According to r2SCAN with HSE06 band edges, Zn(i) in NaAgZnF4 [Imma] (in the growth regime where the defect forms most readily) has an energy of formation for net charge 0 with the electron chemical potential at the VBM of 4.89 eV. According to DFT-HSE06, Zn12ScZrTi4O7N11 [Pc] has a computed E_gap of 2.98 eV. According to DFT-PBEsol, Rb2NaInI4 [P2/m] ((100)-plane biaxial strain: +1.5%, cell clamped out of plane) has a computed minimum vertical band gap of 2.739 eV. According to DFT-r2SCAN, LaAu4 [I4/mmm] has a CIELAB lightness of 82, an a* value of 2, a yellowness (b*) of 19 and a C* (CIELAB color) of 20. According to DFT-r2SCAN, Ba3Al5 [P6_3/mmc] has a ħω_max of 38 meV. According to DFT-r2SCAN, TiVPtZn [F-43m] has an elastic shear modulus of 92.4 GPa, an elastic modulus of 236 GPa, a Poisson ratio of 0.27, a D_calc of 10.2 g/cm³, a K of 174 GPa and an elastic anisotropy (universal index) of 1.0. At the r2SCAN+U level, Ca3MgMnO6 [R-3c] shows an average volume of calcium atoms by Bader partitioning of 11.3 Å^3, an average volume of magnesium atoms by Bader partitioning of 4.8 Å^3, an average volume of manganese atoms by Bader partitioning of 6.4 Å^3 and an average volume of oxygen atoms by Bader partitioning of 13.5 Å^3. According to r2SCAN with HSE06 band edges, V(Si) in K2NiF4-type Ca2SiO4 has a ZPL (e⁻ capture at q = -3) of 3.55 eV, an E_rel (e⁻ capture at q = -3) of 0.97 eV, a mean phonon energy of the q → q − 1 electron-capture transition with q = -3 of 53 meV, a Huang–Rhys factor (lower bound) for electron capture in the -3 charge state of 18.1, a classical barrier height Eb for radiationless electron capture at defect charge -3 of 1.72 eV and a peak emission energy Eem for electron capture at charge -3 (if radiative) of 2.58 eV.